With r2SCAN meta-GGA, we obtain for Ca5MnN5 (Pbcm) a net spin moment of 0.00 μ_B/atom.

Calculations on ZrNiRhIn (F-43m) with r2SCAN meta-GGA yield a net spin moment of 0.00 μ_B/atom.

With r2SCAN meta-GGA, we obtain for Sn3Ge2 (C2) a net spin moment of 0.00 μ_B/atom.

Calculations on YZr3Al8 (R3m) with r2SCAN meta-GGA (remark: the magnetic order is undecided) yield a net spin moment of 0.03 μ_B/atom.

Calculations on Ce6TiSi2S14 (P3) with r2SCAN meta-GGA yield a net spin moment of 0.35 μ_B/atom.

Calculations on MgCoIn5 (P4/mmm) with r2SCAN meta-GGA yield a net spin moment of 0.00 μ_B/atom.

With r2SCAN meta-GGA, we obtain for ZnSiAsP (I212121) a net spin moment of 0.00 μ_B/atom.

With r2SCAN+U, we obtain for Cr3B7O13I boracite a net spin moment of 0.00 μ_B/atom.

With r2SCAN meta-GGA, we obtain for Hf2NbZn3 (P4/mmm) a net spin moment of 0.00 μ_B/atom.

With HSEsol, we obtain for Mg7HgCd8Te8Se8 (P1) a net spin moment of 0.00 μ_B/atom.

Calculations on NdHI2 (P63/mmc) with r2SCAN+SOC yield a net spin moment of 0.75 μ_B/atom.

With r2SCAN meta-GGA, we obtain for PdRhF6 (R-3) a net spin moment of 0.00 μ_B/atom.

With r2SCAN+rVV10, we obtain for K3NpSb2Te6 (C2/m) a net spin moment of 0.00 μ_B/atom.

Calculations on Os4HgSb12 (Im-3) with r2SCAN meta-GGA yield a net spin moment of 0.00 μ_B/atom.

With r2SCAN meta-GGA, we obtain for PuGa (Immm) a net spin moment of 2.74 μ_B/atom.

With AM05, we obtain for Mn4Zn3GaGe4 (Amm2) a net spin moment of 0.70 μ_B/atom.